DFT results

Calculations on Ti₅NiSb₃ [P6₃/mcm] (double counting: fixed, bands: pbesol, kelvin: 600) with PBEsol+DMFT at 600 K with a fixed double counting yield a magnetic-ion share of the DMFT DOS at the gap edge where that share is smaller (0 if gapless or if a wide band sets the gap) of 0.00 % and an electronic heat capacity coefficient by DMFT of 23.4 mJ/(mol K²).

With PBEsol+DMFT at 600 K with a fixed double counting, we obtain for Ti₃VMn₂C [F4̄3m] a magnetic-ion share of the DMFT DOS at the gap edge where that share is smaller (0 if gapless or if a wide band sets the gap) of 0.00 % and an electronic heat capacity coefficient by DMFT of 23.8 mJ/(mol K²).

Calculations on CoIn₄ [Im3̄m] with PBEsol+DMFT at 600 K with a fixed double counting yield a magnetic-ion share of the DMFT DOS at the gap edge where that share is smaller (0 if gapless or if a wide band sets the gap) of 0.00 % and an electronic heat capacity coefficient by DMFT of 14.45 mJ/(mol K²).

With PBEsol+DMFT at 600 K with a fixed double counting, we obtain for Nb₂Co [I4/mcm] a magnetic-ion share of the DMFT DOS at the gap edge where that share is smaller (0 if gapless or if a wide band sets the gap) of 0.00 % and an electronic heat capacity coefficient by DMFT of 7.02 mJ/(mol K²).

With PBEsol+DMFT at 600 K with a fixed double counting, we obtain for Fe3Al4Ge [P4/nmm] (double counting: fixed, bands: pbesol, kelvin: 600) a magnetic-ion share of the DMFT DOS at the gap edge where that share is smaller (0 if gapless or if a wide band sets the gap) of 0.00 % and an electronic heat capacity coefficient by DMFT of 9.6 mJ/(mol K²).

With PBEsol+DMFT at 600 K with a fixed double counting, we obtain for Ti₆VMn₆Fe₂Ga₂Si [C2/m] (double counting: fixed, bands: pbesol, kelvin: 600) a magnetic-ion share of the DMFT DOS at the gap edge where that share is smaller (0 if gapless or if a wide band sets the gap) of 0.00 % and an electronic heat capacity coefficient by DMFT of 97 mJ/(mol K²).

With PBEsol+DMFT at 600 K with a fixed double counting, we obtain for HfNi₄As₂ [P4₂/mnm] a magnetic-ion share of the DMFT DOS at the gap edge where that share is smaller (0 if gapless or if a wide band sets the gap) of 0.00 % and an electronic heat capacity coefficient by DMFT of 20.58 mJ/(mol K²).

Calculations on Mg₂Co₂H [P4/mmm] (double counting: fixed, bands: pbesol, kelvin: 600) with PBEsol+DMFT at 600 K with a fixed double counting yield a magnetic-ion share of the DMFT DOS at the gap edge where that share is smaller (0 if gapless or if a wide band sets the gap) of 0.00 % and an electronic heat capacity coefficient by DMFT of 39.0 mJ/(mol K²).

With PBEsol+DMFT at 600 K with a fixed double counting, we obtain for V₃Mn₂Fe [P3̄m1] (double counting: fixed, bands: pbesol, kelvin: 600) a magnetic-ion share of the DMFT DOS at the gap edge where that share is smaller (0 if gapless or if a wide band sets the gap) of 0.00 % and an electronic heat capacity coefficient by DMFT of 17.4 mJ/(mol K²).

With PBEsol+DMFT at 600 K with a fixed double counting, we obtain for ZrTi₃Mn₈ [P3m1] (double counting: fixed, bands: pbesol, kelvin: 600) a magnetic-ion share of the DMFT DOS at the gap edge where that share is smaller (0 if gapless or if a wide band sets the gap) of 0.00 % and an electronic heat capacity coefficient by DMFT of 119 mJ/(mol K²).

Calculations on LuScV₂Ge₂ [I4mm] (double counting: fixed, bands: pbesol, kelvin: 600) with PBEsol+DMFT at 600 K with a fixed double counting yield a magnetic-ion share of the DMFT DOS at the gap edge where that share is smaller (0 if gapless or if a wide band sets the gap) of 0.00 % and an electronic heat capacity coefficient by DMFT of 31.2 mJ/(mol K²).

Calculations on Ti₅Fe₃ [P4/mmm] with PBEsol+DMFT at 600 K with a fixed double counting yield a magnetic-ion share of the DMFT DOS at the gap edge where that share is smaller (0 if gapless or if a wide band sets the gap) of 0.00 % and an electronic heat capacity coefficient by DMFT of 19.92 mJ/(mol K²).

Calculations on Hf₄Mn₅NiSi₂ [Amm2] (double counting: fixed, bands: r2scan, kelvin: 600) with r2SCAN+DMFT at 600 K with a fixed double counting yield a magnetic-ion share of the DMFT DOS at the gap edge where that share is smaller (0 if gapless or if a wide band sets the gap) of 0.00 % and an electronic heat capacity coefficient by DMFT of 50 mJ/(mol K²).

Calculations on hexagonal Ti₅Si₃ with r2SCAN+DMFT at 600 K with a fixed double counting yield a magnetic-ion share of the DMFT DOS at the gap edge where that share is smaller (0 if gapless or if a wide band sets the gap) of 0.00 % and an electronic heat capacity coefficient by DMFT of 10.96 mJ/(mol K²).

With r2SCAN+DMFT at 600 K with a fixed double counting, we obtain for LaNiCd [P6̄2m] (double counting: fixed, bands: r2scan, kelvin: 600) a magnetic-ion share of the DMFT DOS at the gap edge where that share is smaller (0 if gapless or if a wide band sets the gap) of 0.00 % and an electronic heat capacity coefficient by DMFT of 5.61 mJ/(mol K²).

Calculations on Ti₂Co₃RhIn₂ [P4̄m2] with r2SCAN+DMFT at 600 K with a fixed double counting yield a magnetic-ion share of the DMFT DOS at the gap edge where that share is smaller (0 if gapless or if a wide band sets the gap) of 0.00 % and an electronic heat capacity coefficient by DMFT of 42.4 mJ/(mol K²).

With PBEsol+DMFT at 600 K with a fixed double counting, we obtain for Hf₂V₃Ga [P6₃/mmc] (double counting: fixed, bands: pbesol, kelvin: 600) a magnetic-ion share of the DMFT DOS at the gap edge where that share is smaller (0 if gapless or if a wide band sets the gap) of 0.00 % and an electronic heat capacity coefficient by DMFT of 31.2 mJ/(mol K²).

Calculations on ZnTi₃N₂ [P6₃/mmc] with PBEsol+DMFT at 600 K with a fixed double counting yield a magnetic-ion share of the DMFT DOS at the gap edge where that share is smaller (0 if gapless or if a wide band sets the gap) of 0.00 % and an electronic heat capacity coefficient by DMFT of 5.94 mJ/(mol K²).

Calculations on Co3NiCu6 [R3m] with PBEsol+DMFT at 600 K with a fixed double counting yield a magnetic-ion share of the DMFT DOS at the gap edge where that share is smaller (0 if gapless or if a wide band sets the gap) of 0.00 % and an electronic heat capacity coefficient by DMFT of 70 mJ/(mol K²).

Calculations on TiPtSi [Pnma] with r2SCAN+DMFT at 600 K with a fixed double counting yield a magnetic-ion share of the DMFT DOS at the gap edge where that share is smaller (0 if gapless or if a wide band sets the gap) of 0.00 % and an electronic heat capacity coefficient by DMFT of 1.11 mJ/(mol K²).

With r2SCAN+DMFT at 600 K with a fixed double counting, we obtain for V₈MoTc₂ [C2/m] a magnetic-ion share of the DMFT DOS at the gap edge where that share is smaller (0 if gapless or if a wide band sets the gap) of 0.00 % and an electronic heat capacity coefficient by DMFT of 27.7 mJ/(mol K²).

Calculations on Nd₃Ni₂Al₅ [P4/mbm] with r2SCAN+DMFT at 600 K with a fixed double counting (remark: 4f levels left out) yield a magnetic-ion share of the DMFT DOS at the gap edge where that share is smaller (0 if gapless or if a wide band sets the gap) of 0.00 % and an electronic heat capacity coefficient by DMFT of 5.6 mJ/(mol K²).

Calculations on Co₂TaO₆ [P3̄1m] (double counting: following, bands: pbesol, kelvin: 600) with PBEsol+DMFT at 600 K yield a magnetic-ion share of the DMFT DOS at the gap edge where that share is smaller (0 if gapless or if a wide band sets the gap) of 0.00 % and an electronic heat capacity coefficient by DMFT of 48.6 mJ/(mol K²).

With r2SCAN+DMFT at 600 K with a fixed double counting, we obtain for ScZr₈Co₉Ni₃Sn₉ [P31m] a magnetic-ion share of the DMFT DOS at the gap edge where that share is smaller (0 if gapless or if a wide band sets the gap) of 0.00 % and an electronic heat capacity coefficient by DMFT of 135 mJ/(mol K²).